PBEsol gives cubic InCu$_3$ [Pm$\bar{3}$m, #221] a unit cell volume (Z = 1) of 54.71 Å³. HSE06 gives rhombohedral PbCd$_4$Te$_5$ [R3m, #160] a volume of the conventional unit cell (hexagonal axes, Z = 3) of 1127 Å³. r2SCAN predicts that orthorhombic SnIrMgCa [Cmc2$_1$, #36] has a unit cell volume (16 atoms) of 349.6 Å³. PET-OMat-S (machine-learned potential) gives monoclinic Co$_4$Ru$_4$Si$_3$Ge [Pm, #6] a unit cell volume of 147.1 Å³, a number of formula units Z of 1 and a volume per atom of 12.26 Å³. PBEsol predicts that cubic LaAl [Pm$\bar{3}$m, #221] has a volume of the conventional unit cell (Z = 1) of 52.82 Å³. r2SCAN gives tetragonal Al$_3$Mn$_4$Ti$_2$ [I4/mmm, #139] a volume of the unit cell of 264.6 Å³ and a number of atoms in the cell of 18. HSE06+D3 predicts that Y2ThC2Br2 [R-3m] has a cell volume (hexagonal axes, 21 atoms) of 456.1 Å³. r2SCAN gives monoclinic NiNa$_3$O$_3$ [Cc, #9] a volume of the conventional unit cell (28 atoms) of 378.0 Å³ and a volume per atom of 13.50 Å³. r2SCAN gives rock-salt TmN a conventional cell volume (Z = 4) of 109.8 Å³. PET-MAD-S 1.6 (machine-learned potential) predicts that orthorhombic Au$_2$Nb [Immm, #71] has a conventional cell volume of 103.4 Å³, a number of formula units Z of 2 and a volume per atom of 17.24 Å³. r2SCAN predicts that CsPr5Ru9Ir3Si10Bi2 [Pmm2] has a cell volume V (Z = 1) of 582.9 Å³. r²SCAN+D4 predicts that monoclinic Se$_2$S$_{14}$I$_2$ [C2/m, #12] has a volume of the conventional unit cell (36 atoms) of 1174 Å³ and a volume per atom of 32.62 Å³. r2SCAN gives wurtzite BAs a volume of the conventional unit cell (Z = 2) of 54.68 Å³ and a volume per atom of 13.67 Å³. HSE06 predicts that trigonal Ga$_3$Mg$_3$Si$_2$SbO$_{14}$ [P321, #150] has a unit cell volume of 255.4 Å³ and a number of atoms in the cell of 23. r2SCAN gives Eu4ZrN4 [C2/c] a unit-cell volume of 623.2 Å³ and a number of formula units Z of 4. PBEsol predicts that cubic AlTi$_6$GeH$_2$ [Fm$\bar{3}$m, #225] has a unit cell volume (Z = 4) of 515.6 Å³. r²SCAN+D3(BJ) predicts that monoclinic Si$_3$GeCl$_8$ [Pm, #6] has a volume of the conventional unit cell of 335.7 Å³ and a number of formula units Z of 1. PBEsol gives tetragonal Pd$_2$BaSb$_2$ [P4/mmm, #123] a unit cell volume of 123.3 Å³ and a number of formula units Z of 1. r²SCAN+U gives sigma-Ni$_2$P$_2$O$_7$ a cell volume of 228.8 Å³ and a number of formula units Z of 2. PBEsol gives tetragonal Sn$_2$LaKO$_6$ [P4/mmm, #123] a cell volume V (10 atoms) of 133.2 Å³. r²SCAN+rVV10 predicts that monoclinic CuBa$_2$O$_2$I$_2$ [P2$_1$/m, #11] has a unit cell volume of 371.4 Å³ and a number of atoms in the cell of 14. r2SCAN gives cubic MoMgO$_4$ [F$\bar{4}$3m, #216] a unit cell volume of 622.6 Å³, a number of atoms in the cell of 24 and a volume per atom of 25.94 Å³. MACE-MPA-0 (machine-learned potential) predicts that TaTiO4 [Cmmm] has a cell volume (Z = 2) of 137.1 Å³. r²SCAN+rVV10 gives tetragonal Be$_2$BaP$_2$ [I4/mmm, #139] a cell volume V (10 atoms) of 179.7 Å³ and a volume per atom of 17.97 Å³. MACE-MPA-0 (machine-learned potential) predicts that orthorhombic AlMo$_3$ [Immm, #71] has a volume of the unit cell (Z = 2) of 123.6 Å³. r2SCAN gives tetragonal AuAgHf [I4mm, #107] a unit cell volume (6 atoms) of 110.1 Å³. r2SCAN predicts that tetragonal Sn$_5$CoLi$_2$ [I$\bar{4}$2d, #122] has a volume of the conventional unit cell (32 atoms) of 790.7 Å³. r2SCAN gives orthorhombic Ti$_2$N$_2$S [Cmc2$_1$, #36] a cell volume V of 360.8 Å³ and a number of atoms in the cell of 20. SG4 predicts that hexagonal MoSe$_3$ [P6$_3$22, #182] has a volume of the conventional unit cell (8 atoms) of 177.4 Å³ and a volume per atom of 22.17 Å³. revPBE+D3 gives cubic RuSe$_2$ a cell volume (12 atoms) of 206.3 Å³. r2SCAN gives hexagonal TaLiO$_2$ [P6$_3$/mmc, #194] a volume of the unit cell (Z = 2) of 75.98 Å³. LDA gives geikielite (MgTiO3) [R-3] a unit-cell volume (hexagonal axes, 30 atoms) of 297.2 Å³.